Calculated properties

A self-trapped electron polaron in perovskite calcium stannate was studied in r2SCAN (remark: no self-trapped carrier was found), where its polaron binding energy equals 0.00 eV.